Computed values

r2SCAN run on Hf2 Pt4 Sb4 Ti1 in I-42m finished: longitudinal e_max = 0.07 C m⁻², maximum longitudinal piezoelectric coefficient d33* = 0.6 pC/N, maximum shear piezoelectric coefficient d = 1.4 pC/N, hydrostatic d coefficient magnitude = 0.0 pC/N, maximum longitudinal piezoelectric voltage coefficient = 3.5 mV m/N, max. coupling kt² = 0.0 %
r2SCAN run on In1 Ir2 Nb2 Sb1 in I-42d finished: longitudinal e_max = 1.14 C m⁻², maximum longitudinal piezoelectric coefficient d33* = 7.3 pC/N, maximum shear piezoelectric coefficient d = 12.9 pC/N, hydrostatic d coefficient magnitude = 0.0 pC/N, maximum longitudinal piezoelectric voltage coefficient = 25.6 mV m/N, max. coupling kt² = 1.6 %
r2SCAN run on 24R-silicon carbide finished: longitudinal e_max = 0.04 C m⁻², maximum longitudinal piezoelectric coefficient d33* = 0.1 pC/N, maximum shear piezoelectric coefficient d = 0.2 pC/N, hydrostatic d coefficient magnitude = 0.0 pC/N, maximum longitudinal piezoelectric voltage coefficient = 1.1 mV m/N, max. coupling kt² = 0.0 %
r2SCAN run on P2 Si1 Sr1 in I-42d finished: longitudinal e_max = 0.90 C m⁻², maximum longitudinal piezoelectric coefficient d33* = 18.4 pC/N, maximum shear piezoelectric coefficient d = 72.2 pC/N, hydrostatic d coefficient magnitude = 0.0 pC/N, maximum longitudinal piezoelectric voltage coefficient = 108 mV m/N, max. coupling kt² = 6.2 %